Calculated properties

Within r²SCAN+rVV10, BaAg₅(112̄1) on a Pb₃O₄(100) substrate is found to have a shortest distance across of 2.23 Å and an interface dipole of -1.34 eV. Ta₂C(0001) on a rhombohedral InSe(0001) substrate was studied in r²SCAN+rVV10, where its shortest distance across equals 2.52 Å and its interface dipole equals -0.0626 eV. VNi₃(001) on a RuSi(100) substrate was studied in r²SCAN+rVV10, where its shortest distance across equals 2.30 Å and its interface dipole equals 0.12 eV. I4/mcm Cr5B3(001) on Fm-3m MgSe(100) was studied in r²SCAN+rVV10, where its shortest distance across equals 2.53 Å and its interface dipole equals 1.39 eV. Within r²SCAN+rVV10, F-43m GaP(111)B on P-6m2 InSe(0001) is found to have a shortest distance across of 3.64 Å and an interface dipole of 0.18 eV. Within r²SCAN+rVV10, PtGe(101) on an AlF₃(011̄2) substrate is found to have a shortest distance across of 2.22 Å and an interface dipole of -0.06 eV. P63/mmc Zr(10-11) on R-3m RbTbS2(10-14) was studied in r²SCAN+rVV10, where its shortest distance across equals 2.59 Å and its interface dipole equals 1.61 eV. NdMg₂(100) on a Cu₂CdSiTe₄(001) substrate was studied in r²SCAN+rVV10, where its shortest distance across equals 2.83 Å and its interface dipole equals -1.60 eV. Within r²SCAN+rVV10, cubic TaN(100) on a K₂UO₄(001) substrate is found to have a shortest distance across of 1.97 Å and an interface dipole of 1.05 eV. Within r²SCAN+rVV10, FeCo(110) on a Cr₃C₂(001) substrate is found to have a shortest distance across of 2.25 Å. Cu₃NbSe₄(100) on a Ge(100) substrate was studied in r²SCAN+rVV10, where its shortest distance across equals 2.42 Å. Pt(111) on a GaAsO₄(011̄2) substrate was studied in r²SCAN+rVV10, where its shortest distance across equals 2.02 Å. Fm-3m Cu(100) on R-3m LaCuO2(01-12), fit 2 was studied in r²SCAN+rVV10, where its shortest distance across equals 2.06 Å and its interface dipole equals 1.78 eV. P63mc MoN(10-11) on P31c Si3N4(10-10) was studied in r²SCAN+rVV10, where its shortest distance across equals 1.72 Å and its interface dipole equals -1.06 eV. Within r²SCAN+rVV10, Pnma PtSi(101) on P-421m BaS3(101) is found to have a shortest distance across of 2.19 Å and an interface dipole of 0.75 eV. Within r²SCAN+rVV10, Sc₃InN(111) on a Ca₂Pt₃O₈(0001) substrate is found to have a shortest distance across of 1.91 Å and an interface dipole of 1.81 eV.